DFT results

VSe2 (Fmm2)
functional: r2SCAN + SOC
magnetic anisotropy constant: 0.046 MJ/m³
magnetic anisotropy energy: 0.018 meV per magnetic atom

Sc2CoPt (P4/mmm)
functional: r2SCAN + SOC
magnetic anisotropy constant: -6.70 MJ/m³
magnetic anisotropy energy: -2.8 meV per magnetic atom
spin magnetisation: 0.13 T

tetragonal FePd2Pt5 (I4/mmm)
functional: r2SCAN + SOC
magnetic anisotropy constant: 3.65 MJ/m³
magnetic anisotropy energy: 2.7 meV per magnetic atom
magnetic anisotropy field: 16 T
magnetic hardness parameter: 3.74
bound on the energy product: 65 kJ/m³
spin magnetisation: 0.57 T

LaMn4O(BO3)3 (Cm)
functional: r2SCAN + SOC
magnetic anisotropy constant: 0.18 MJ/m³
magnetic anisotropy energy: 0.059 meV per magnetic atom

tetragonal FeRh4V4 (I4/mmm)
functional: r2SCAN + SOC
magnetic anisotropy constant: -0.39 MJ/m³
magnetic anisotropy energy: -0.059 meV per magnetic atom
spin magnetisation: 0.07 T

monoclinic Cl6CrIn (C2)
functional: r2SCAN + SOC
magnetic anisotropy constant: 0.0070 MJ/m³
magnetic anisotropy energy: 0.0084 meV per magnetic atom

monoclinic Ag2Mn3S6 (C2/m)
functional: r2SCAN + SOC
magnetic anisotropy constant: 0.34 MJ/m³
magnetic anisotropy energy: 0.15 meV per magnetic atom
magnetic anisotropy field: 1.4 T
magnetic hardness parameter: 1.06
bound on the energy product: 76 kJ/m³
spin magnetisation: 0.62 T